First-principles data

GFN1-xTB (tight binding) predicts that PbGe<sub>2</sub>Si<sub>5</sub> in No. 160 has a volume of the conventional unit cell (hexagonal axes, 24 atoms) of 593.0 Å³.

MACE-MPA-0 (machine-learned potential) gives ScZr<sub>2</sub> in No. 139 a volume of the conventional unit cell of 140.3 Å³, a number of atoms in the cell of 6 and a volume per atom of 23.39 Å³.

N12 predicts that LuSc<sub>2</sub>Co<sub>3</sub>C<sub>6</sub> in No. 5 has a volume of the conventional unit cell of 249.7 Å³ and a number of atoms in the cell of 24.

MACE-MPA-0 (machine-learned potential) predicts that NaAuCu<sub>2</sub>Hg<sub>2</sub>I<sub>8</sub> in No. 22 has a volume of the conventional unit cell (56 atoms) of 2183 Å³.

MACE-MPA-0 (machine-learned potential) gives Ga<sub>4</sub>AlBAs<sub>6</sub> in No. 8 a volume of the conventional unit cell (Z = 2) of 529.5 Å³.

LDA gives CaHg<sub>2</sub>P<sub>2</sub> in No. 139 a volume of the conventional unit cell of 213.1 Å³ and a number of atoms in the cell of 10.

PBEsol predicts that columbite-type magnesium niobate has a volume of the conventional unit cell of 405.8 Å³ and a number of formula units Z of 4.

PBEsol predicts that PdCu<sub>3</sub> in No. 194 has a volume of the conventional unit cell (8 atoms) of 97.58 Å³ and a volume per atom of 12.20 Å³.